Computed values

Sr2RuNbO6 in P4/mmm
functional: DFT-PBE
net magnetic moment: 1.18 μB per formula unit

LaAuO3 in Ama2
functional: DFT (r2SCAN)
net magnetic moment: 0.00 μB per formula unit

WSeS in P-3m1
functional: rev-vdW-DF2
net magnetic moment: 0.00 μB per formula unit

TaNb2Co6Ga3 in Immm
functional: hybrid DFT (HSE06)
remark: another spin order may be lower
net magnetic moment: 6.41 μB per formula unit

Ta4NbV in C2/m
functional: DFT (r2SCAN)
net magnetic moment: 0.00 μB per formula unit

TbMg in Fd-3m
functional: DFT (r2SCAN)
remark: 4f moments left out
net magnetic moment: 0.00 μB per formula unit

Sr2Bi2O5 in P21/m
functional: hybrid DFT (HSE06)
net magnetic moment: 0.00 μB per formula unit

cubic GaV4S8
functional: BLYP
net magnetic moment: 5.00 μB per formula unit

CeRh2Si2 in I4/mmm
functional: DFT-PBE
net magnetic moment: 0.59 μB per formula unit

Rb2CoCrSe4 in Fddd
functional: r2SCAN+rVV10
net magnetic moment: 0.00 μB per formula unit

LaZrSbO6 in P312
functional: DFT (r2SCAN)
net magnetic moment: 0.00 μB per formula unit

W3VS8 in P-6m2
functional: HSE06+D3(BJ)
remark: another spin order may be lower
net magnetic moment: 1.00 μB per formula unit